Lu₂IrCo (space group No. 123) was studied in CHGNet 0.3.0 (machine-learned potential), where its unit-cell volume (Z = 1) equals 73.10 Å³.